Task: estimate the DFT-LDA result for SnPb4S3Se2 in #44.
Answer: ΔEf -0.6 eV atom⁻¹

Q: What does r2SCAN meta-GGA give for AlMoNb2 in #123?
A: The ΔEf is -0.2 eV atom⁻¹.

Task: estimate the r2SCAN meta-GGA result for GaAcLa2N4 in #63.
Answer: ΔEf -1.2 eV atom⁻¹

Task: estimate the optB86b-vdW result for Na2B8O13 in P21/c.
Answer: ΔEf -2.5 eV atom⁻¹
As measured, Na2B8O13 (P21/c) has a formation enthalpy of -2.6645 eV/atom (298 K).

Q: What does N12 give for SnCdPb4S6 in #164?
A: The ΔEf is -0.4 eV atom⁻¹.

Q: What does r2SCAN+rVV10 give for Na2CdSnS4 in I-4?
A: The ΔEf is -0.9 eV atom⁻¹.

Q: What does r2SCAN+rVV10 give for InAg2Se2S in #9?
A: The ΔEf is -0.3 eV atom⁻¹.

Q: What does r2SCAN meta-GGA give for barium metatantalate in #123?
A: The ΔEf is -3.2 eV atom⁻¹.

Task: estimate the LAK result for ordered In0.25Al0.75As0.5Sb0.5 in #8 (remark: doubtful: it includes the strain energy of another functional's geometry).
Answer: ΔEf -0.3 eV atom⁻¹

Q: What does r2SCAN meta-GGA give for AlZn2Pd3Zr3 in #38?
A: The ΔEf is -0.7 eV atom⁻¹.

Q: What does r2SCAN meta-GGA give for In2Ag3Au2 in #12?
A: The ΔEf is -0.1 eV atom⁻¹.

Task: estimate the r2SCAN+rVV10 result for potassium plumbite in #2.
Answer: ΔEf -1.4 eV atom⁻¹

Task: estimate the WC result for ordered InP0.2As0.8 in #139 (remark: doubtful: it includes the strain energy of another functional's geometry).
Answer: ΔEf -0.1 eV atom⁻¹

Task: estimate the r2SCAN meta-GGA result for Ru2BiLaO7 in #74.
Answer: ΔEf -1.8 eV atom⁻¹

Q: What does r2SCAN meta-GGA give for Hf3ScC4 in #65?
A: The ΔEf is -0.9 eV atom⁻¹.

Q: What does DFT (PBEsol) give for PbZrO4 in #119?
A: The ΔEf is -2.1 eV atom⁻¹.

Q: What does r2SCAN meta-GGA give for Sc4Bi2AsP in P2/m?
A: The ΔEf is -1.2 eV atom⁻¹.

Q: What does vdW-DF-C09 give for Pb4PdPtCa2 in #38 (remark: doubtful: it includes the strain energy of another functional's geometry)?
A: The ΔEf is -0.5 eV atom⁻¹.

Q: What does DFT-LDA give for VSnS2Se2 in #164?
A: The ΔEf is -0.6 eV atom⁻¹.

Q: What does r2SCAN meta-GGA give for Sn4Ni3Th3 in #220?
A: The ΔEf is -0.6 eV atom⁻¹.

Q: What does r2SCAN+U give for hexavanadium tridecaoxide in #12?
A: The ΔEf is -2.4 eV atom⁻¹.
Experimentally, it has a formation enthalpy of -1062 kcal/mol (298 K).

Task: estimate the r2SCAN+U result for GdNiSO7H3 in #62.
Answer: ΔEf -1.9 eV atom⁻¹

Task: estimate the DFT (PBEsol) result for NbTi4CN4 in #160.
Answer: ΔEf -1.6 eV atom⁻¹

Q: What does r2SCAN meta-GGA give for Tl2KF3 in #71?
A: The ΔEf is -2.2 eV atom⁻¹.

Q: What does r2SCAN meta-GGA give for Ti6CO2 in #162?
A: The ΔEf is -1.5 eV atom⁻¹.

Task: estimate the AM05 result for stannite copper cadmium tin selenide.
Answer: ΔEf -0.3 eV atom⁻¹

Task: estimate the r2SCAN meta-GGA result for Sr2Ag2RuO6 in C2/m.
Answer: ΔEf -1.5 eV atom⁻¹

Q: What does r2SCAN meta-GGA give for rock-salt GeS in Fm-3m (remark: doubtful: it includes the strain energy of another functional's geometry)?
A: The ΔEf is -0.2 eV atom⁻¹.
Experimentally, GeS (Pnma) has a formation enthalpy of -69 kJ/mol, or -0.358 eV/atom (298 K).

Task: estimate the OFR2 result for ZrCu2Si in P63/mmc.
Answer: ΔEf -0.4 eV atom⁻¹

Task: estimate the r2SCAN meta-GGA result for Ta7InO19 in #188.
Answer: ΔEf -3.0 eV atom⁻¹

Q: What does r2SCAN+rVV10 give for Pt3MoP5 in #147?
A: The ΔEf is -0.4 eV atom⁻¹.

Q: What does r2SCAN+U give for VLi2P2O7 in #2?
A: The ΔEf is -2.5 eV atom⁻¹.